DFT results

formula & space group & system & method & remark & result \\
\hline
FeAmI$_{6}$ & C2/m & - & r2SCAN+U+rVV10 & - & worst-axis ρ$_{0λ}$ 173 ×10⁻¹⁶ Ω m²; degree of transport spin polarisation 100 % \\
MgMn$_{2}$AlGe$_{2}$ & P4mm & - & r²SCAN & - & density of states at the Fermi level 0.36 per eV per atom \\
BiO(IO$_{3}$) (bismuthyl iodate) & Pca2$_{1}$ & - & r2SCAN+rVV10 & - & in-plane conduction-band effective mass 0.39 m₀; density of states effective mass for electrons 0.54 m₀; effective density of states in the conduction band at 300 K 9.9e+18 per cm³; energy difference between the first and second conduction bands 0.24 eV; effective mass of a hole (m*$_{h}$) 4.1 m₀; hole effective mass parallel to the layers 2.9 m₀ \\
Zr$_{2}$AuGa & Pmm2 & - & HSE06 & - & density of states within about 0.2 eV of the Fermi energy 0.488 states/eV per atom; mean magnitude of the group velocity on the Fermi surface 4.226 10⁵ m/s \\
InAs$_{0.4375}$P$_{0.5625}$/In$_{0.8125}$Ga$_{0.1875}$As$_{0.3125}$P$_{0.6875}$ heterostructure on InAs$_{0.1875}$P$_{0.8125}$(001) & - & - & HSE06+SOC & - & conduction band offset E$_{c}$(In$_{0.8125}$Ga$_{0.1875}$As$_{0.3125}$P$_{0.6875}$) − E$_{c}$(InAs$_{0.4375}$P$_{0.5625}$) 0.089 eV; valence band offset E$_{v}$(InAs$_{0.4375}$P$_{0.5625}$) − E$_{v}$(In$_{0.8125}$Ga$_{0.1875}$As$_{0.3125}$P$_{0.6875}$) 0.059 eV; computed bandgap of InAs$_{0.4375}$P$_{0.5625}$ 0.888 eV; computed bandgap of In$_{0.8125}$Ga$_{0.1875}$As$_{0.3125}$P$_{0.6875}$ 1.036 eV \\
Ti$_{3}$Nb$_{2}$Ge$_{3}$ & P6$_{3}$/mcm & - & r²SCAN & - & density of states at the Fermi level 0.65 per eV per atom \\
Tl3InCr2Se6 & C2/m & - & r2SCAN+rVV10 & - & size of the spin moment per chromium atom with spin-orbit interaction included 2.97 μ_B; net μ$_{spin}$ (SOC) 6.00 μB per formula unit \\
Ba$_{2}$Ag$_{4}$CuGe$_{3}$ & P$\bar{4}$m2 & - & r²SCAN & - & D$_{calc}$ 7.230 g/cm^3; avg. NN distance r$_{NN}$ 2.823 Å; unit cell dimension a 4.623 Å; lattice parameter c 10.61 Å; mean first-shell distance at the Ag site 2.661 Å \\
NbW & P4/nmm & - & r²SCAN & - & cell volume per atom 16.8 Å³/atom \\
La$_{2}$GaSbO$_{7}$ & Imma & at a temperature of 300 K & r²SCAN & - & cubic-to-harmonic force ratio in percent at classical thermal displacements 14; percentage share of four-phonon interactions in the scattering of heat-conducting phonons 10; percentage of lattice thermal conductivity from wave-like tunnelling 16 \\
HfIrSi$_{5}$ & P4/mmm & using the HfIrGa$_{5}$ cell parameters & r²SCAN & - & density of states within about 0.2 eV of the Fermi energy 0.614 states/eV per atom \\
RhSiTe & P2$_{1}$/c & - & r2SCAN+SOC & The undoped crystal's own electrons and holes change the coefficient by 10 μV/K or more up to 10¹⁸ per cm³ at 600 K and up to 10¹⁹ at 900 K, and the second set's often at heavier doping and lower temperature too. Those values hang on the gap, and on giving electrons and holes the same relaxation time. r2SCAN usually makes a gap too narrow. HSE06 gives these bands a gap of 0.95 eV & intrinsic Seebeck coefficient along the direction of highest electrical conductivity at 600 K 254 μV/K; intrinsic Seebeck coefficient along the direction of highest electrical conductivity at 900 K 196 μV/K; 300 K undoped thermopower along the axis of second-highest σ 384 μV/K; 600 K undoped thermopower along the axis of second-highest σ 163 μV/K; 900 K undoped thermopower along the axis of second-highest σ 105 μV/K \\